First-principles data

crystal	symmetry	case	functional	remark	result
rhombohedral Ti<sub>2</sub>PSe<sub>2</sub>	R-3m	-	DFT-r2SCAN	-	formation energy per atom -1.3 eV atom⁻¹
trigonal Rb<sub>3</sub>Ag<sub>2</sub>MgBr<sub>9</sub>	P-3m1	-	r2SCAN+rVV10	-	ρ × λ (worst axis) 149 ×10⁻¹⁶ Ω m²
cubic Hg<sub>2</sub>Ni<sub>3</sub>TeO<sub>8</sub>	P4<sub>3</sub>32	temperature: 300, mass of: Hg, mass: 112.4	Boltzmann equation in PET-OMat, on a structure that the potential relaxed and DFT didn't, with Hg's mass set to 112.4	without scattering by spins	direction-averaged lattice thermal conductivity κ<sub>lat</sub> at 300 K from the phonon BTE with a machine learning potential and one element's atomic mass altered 1.30 W m-1 K-1; κ<sub>L</sub> along the highest-κ<sub>L</sub> direction with one element's mass modified (BTE, MLIP, 300 K) 1.30 W m-1 K-1; smallest principal value of the MLIP-based BTE lattice thermal conductivity tensor at 300 K with the mass of one element artificially altered 1.30 W m-1 K-1; ratio of maximum to minimum directional lattice thermal conductivity at 300 K from the Boltzmann transport equation with a machine learning potential and a modified atomic mass for one element 1.00; average isotopically pure lattice thermal conductivity at 300 K (BTE, machine-learning potential, atomic mass of one element changed) 1.31 W m-1 K-1; κ<sub>L</sub> along a at 300 K (MLIP + BTE, one element's mass changed) 1.30 W m-1 K-1
BaGdCl5	C2/c	at 300 K	r2SCAN+rVV10	-	upper cut-off frequency enclosing 50% of the integrated spectral thermal conductivity κ(ω) for 100 nm grains 48 cm^-1; upper cut-off frequency enclosing 90% of the integrated spectral thermal conductivity κ(ω) for 100 nm grains 164 cm^-1
orthorhombic Mn<sub>3</sub>Ir<sub>4</sub>Ga	Pmmm	-	r2SCAN + SOC	-	magnetocrystalline anisotropy energy per unit volume 4.85 MJ/m³; magnetic anisotropy ΔE 1.1 meV per magnetic atom
orthorhombic ordered CrTeBr<sub>0.5</sub>Cl<sub>0.5</sub>	Pmm2	-	r2SCAN+rVV10	-	highest phonon frequency ω<sub>max</sub> 301 cm^-1; mean vibrational frequency 153 cm^-1; Debye characteristic temperature from the first moment of the phonon spectrum 294 K; maximum phonon gap 22 cm^-1; ZPVE 28.5 meV per atom; isochoric specific heat capacity (298 K) 0.299 J g⁻¹ K⁻¹
ε-Bi<sub>2</sub>O<sub>3</sub>	Pccn	N incorporated on the O sublattice (NO), site 8e at 0.13 0.06 0.83	DFT-HSE06	-	E(+2/+3) - E<sub>VBM</sub> 1.34 eV; E<sub>CBM</sub> - E(+2/+3) 1.93 eV
hexagonal Y<sub>3</sub>IrPd<sub>2</sub>Al<sub>3</sub>	P-62m	-	DFT-r2SCAN	-	formation energy per atom -0.9 eV atom⁻¹